Computed values

Crystal; Space group; System; Functional; Remark; Result; measured
Y4O4S3; Amm2; -; DFT-HSE06; -; calculated E_g 3.1 eV; -
AgInS2; R-3m; nitrogen-for-sulfur substitution (NS), in the growth that favours it most; r2SCAN with HSE06 band edges; -; "defect formation energy at the valence band maximum (q = +1) 4.09 eV; defect formation energy at the valence band maximum (q = 0) 4.02 eV; defect formation energy at the valence band maximum (q = -1) 4.04 eV"; -
NpO2F2; R-3m; -; r2SCAN+rVV10; -; "G 19.6 GPa; modulus of elasticity in tension 51.1 GPa; Poisson ratio 0.30; theoretical density 6.74 g/cm^3; bulk modulus under hydrostatic loading 17.2 GPa; universal elastic anisotropy (A_U) 6.1"; density 6.41 g/cm³ (rhombohedral)
CdAl4Sb4S; R3m; electrons; r2SCAN + SOC; The undoped crystal's own electrons and holes change the coefficient by 10 μV/K or more up to 10¹⁸ per cm³ at 900 K, and the second set's often at heavier doping and lower temperature too. Those values hang on the gap, and on giving electrons and holes the same relaxation time. r2SCAN usually makes a gap too narrow. HSE06 gives these bands a gap of 1.14 eV; "(PF/τ)_max (300 K) 1.7 ×10¹⁰ W/(m K² s); (PF/τ)_max (600 K) 10 ×10¹⁰ W/(m K² s); (PF/τ)_max (900 K) 25 ×10¹⁰ W/(m K² s)"; -
BaMg2Sn2; P4/nmm; conduction electrons; HSE06 + SOC; -; Seebeck coefficient (1e+20 cm⁻³ doping, 300 K) 2 μV/K; -
SrCeO3; Pnma; -; DFT-r2SCAN; -; "average phonon frequency of the Sr atoms 127 1/cm; average phonon frequency of the Ce atoms 168 1/cm; average phonon frequency of the O atoms 314 1/cm"; -
Pu2Br3F2; C2/m; -; r2SCAN+rVV10; -; magnetic moment 1.6 μB per atom; -
InGa6P3Sb4; R3m; -; DFT-PBEsol; -; calculated E_g 0.0 eV; -